Calculated properties

Q: What does PBEsol+D3(BJ) give for InB4NAs4 (space group R3m)?
A: The unit cell volume (hexagonal axes) is 413.5 Å³ and the number of atoms in the cell is 30.